Simulation summary

formula	symmetry	theory	remark	result
NaCaHgAlS4	Pc, monoclinic	DFT-PBEsol	-	net magnetic moment 0.00 μB/formula unit
LiMn3Ge2Te6	C2/m, monoclinic	DFT-r2SCAN	-	total magnetic moment 14.00 μB per formula unit
Sc3V6C8	P-31m, trigonal	DFT-r2SCAN	-	total magnetic moment 0.00 μB per formula unit
MgGaVO4	Imma, orthorhombic	r²SCAN+U	-	magnetic moment per formula unit 0.00 μB
CoPtNi	P3m1, trigonal	DFT-PBE	another spin order may be lower	magnetic moment 2.80 μB per formula unit
D022 VNi3	-	r²SCAN0	-	total magnetic moment 0.5 μB/formula unit
Na2LiAlF6	P21/c	DFT-r2SCAN	-	magnetic moment per formula unit 0.00 μB
Na2MgUS4	P2/m, monoclinic	DFT-r2SCAN	-	net moment per formula unit 2.0 μB